Formula; Symmetry; Method; Net moment [μB/formula unit]
wurtzite LiBr; P63mc; HSE06; 0.00
TaO2; P21/c; r²SCAN; 0.00